LaMg₄Ga₂ (space group Cmmm) / DFT-r2SCAN / shear modulus 34.9 GPa / Young's modulus 85.6 GPa / Poisson ratio 0.22 / density 3.90 g/cm³ / hydrostatic bulk modulus 51.8 GPa / universal anisotropy index 0.50
Cu4HfSe4 (space group I-42m), at 300 K / DFT-r2SCAN / lattice thermal conductivity (a) 2.4 W/(m K) / lattice thermal conductivity (b) 2.4 W/(m K) / lattice thermal conductivity (c) 1.9 W/(m K)
NiGa₂Cl₈ (space group C2/c) / r2SCAN+U+rVV10 shifted to the HSE06 gap / refractive index at long wavelengths 1.78 / electronic permittivity 3.17 / refractive index at 589 nm 1.81 / birefringence at long wavelengths 0.043 / birefringence at 589 nm 0.047 / Abbe number 37
YVW₂O₈ (space group P2/c) / r2SCAN+U shifted to the HSE06 gap / refractive index at 589 nm (at 4° from a) 2.33 / refractive index at 589 nm (along b) 2.40 / refractive index at 589 nm (nearly perpendicular to the ab plane) 2.55